compound & space group & method & resistivity times mean free path along worst axis [×10⁻¹⁶ Ω m²] \\
\hline
Sc$_{3}$PTe$_{2}$ & #15 & DFT (r2SCAN) & 33.6 \\